Calculated properties

HSE06+BSE run on monoclinic PtSeSO8 in Cm finished: energy of the lowest optically active exciton = 2.857 eV
G0W0+BSE run on monoclinic RuO4 in C2/c finished: energy of the lowest optically active exciton = 3.740 eV
HSE06+BSE run on C6Br4O6Ru2 in C2/m, +3.6% shear strain between [100] and [010] finished: energy of the lowest optically active exciton = 2.328 eV
HSE06+BSE run on trigonal CsPdO6Br in P312 finished: energy of the lowest optically active exciton = 2.506 eV